Q: What does r2SCAN meta-GGA give for NbPtAu (Cmcm)?
A: The lightness in the CIE L*a*b* color space is 81, the a* value is 2, the CIELAB b* (+ yellow, − blue) is 6 and the colour coordinate C* (CIELAB) is 6.

Task: estimate the r2SCAN meta-GGA result for Ba2Cu5Ga4 (Fmmm).
Answer: lightness in the CIE L*a*b* color space 80, a* value 1, CIELAB b* (+ yellow, − blue) 4 and colour coordinate C* (CIELAB) 4

Task: estimate the r2SCAN meta-GGA result for La2Ir4ZnSn3 (P-4m2).
Answer: lightness in the CIE L*a*b* color space 77, a* value 1, CIELAB b* (+ yellow, − blue) 1 and colour coordinate C* (CIELAB) 1

Q: What does r2SCAN meta-GGA give for YRh2Sn (P63/mmc)?
A: The lightness in the CIE L*a*b* color space is 80, the a* value is 0.00, the CIELAB b* (+ yellow, − blue) is 5 and the colour coordinate C* (CIELAB) is 5.

Task: estimate the r²SCAN+rVV10 result for BaCuP (Cmcm).
Answer: lightness in the CIE L*a*b* color space 60, a* value 8, CIELAB b* (+ yellow, − blue) 1 and colour coordinate C* (CIELAB) 8

Task: estimate the r2SCAN meta-GGA result for Y2PdS (Cmcm).
Answer: lightness in the CIE L*a*b* color space 73, a* value -2, CIELAB b* (+ yellow, − blue) 20 and colour coordinate C* (CIELAB) 20

Q: What does r2SCAN meta-GGA give for Zr3CdH (Pm-3m)?
A: The lightness in the CIE L*a*b* color space is 77, the a* value is 7, the CIELAB b* (+ yellow, − blue) is 9 and the colour coordinate C* (CIELAB) is 11.

Task: estimate the r2SCAN meta-GGA result for CaYPt2 (Amm2).
Answer: lightness in the CIE L*a*b* color space 77, a* value -1, CIELAB b* (+ yellow, − blue) 2 and colour coordinate C* (CIELAB) 2